SnReSe4 in #10 was studied in rSCAN (remark: another spin order may be lower), where its net moment per formula unit equals 1.37 μB. Y12Hf15N28 in R-3m was studied in DFT (PBEsol), where its net moment per formula unit equals 0.00 μB. Within DFT (r2SCAN), CaYMn4Ge4 in #123 is found to have a net moment per formula unit of 0.00 μB. Within r2SCAN+rVV10, Pb2HfO6 in #136 is found to have a net moment per formula unit of 0.00 μB.